Calculated properties

Crystal	Space group	Method	Mean ε2 over 800–2500 nm (interband only, no Drude term)
tetragonal Zn4CuCa2Si3	No. 115	r2SCAN	18
tetragonal ordered W0.8Mo0.2Cr	No. 123	r2SCAN	49
monoclinic Au2GeP2	No. 12	r2SCAN	17
rhombohedral AuCo2Ge4	No. 166	r2SCAN	25
tetragonal SnIn4Te5	No. 139	r2SCAN+rVV10	17
tetragonal RuNiScP2	No. 119	r2SCAN	35
HfPdGa2	Pnma	r2SCAN	33
tetragonal CrMo2Ta	No. 99	r2SCAN	44
La2Au4GaSi3	P-4m2	r2SCAN	21
tetragonal Al2Pd9Sb	No. 123	r2SCAN	42
monoclinic InCoHf2	No. 12	r2SCAN	36
orthorhombic Pt2IrLi	No. 65	r2SCAN	58
trigonal Sn2Nb3ZrC2	No. 156	r2SCAN	35
YFe	P63/mmc	r2SCAN+rVV10	30
tetragonal AlIr2TiCa	No. 119	r2SCAN	28
rhombohedral AlAu4P10	No. 160	r2SCAN	5.8
tetragonal Al3ZnRu2	No. 123	r2SCAN	18
tetragonal RuTa2Ti	No. 139	r2SCAN	35
Rh3PdSn4	Pm	r2SCAN	23
tetragonal Pt3LaSb	No. 107	r2SCAN	34
monoclinic Au2Ag2Cu3	No. 12	r2SCAN	21
rhombohedral Rh4Hf3	No. 148	r2SCAN	40
tetragonal GaZr4Sb	No. 124	r2SCAN	33
tetragonal Sn6Ru4Sm	No. 121	r2SCAN	15